Simulation summary

At the DFT-PBEsol level, Al3Zn2Sn (P4/mmm) shows a unit cell volume of 104.9 Å³, a number of formula units Z of 1 and a volume per atom of 17.49 Å³.

According to CHGNet 0.3.0 (machine-learned potential), tetragonal V4MoPt5 (No. 123) has a cell volume V of 145.6 Å³, a number of formula units Z of 1 and a volume per atom of 14.56 Å³.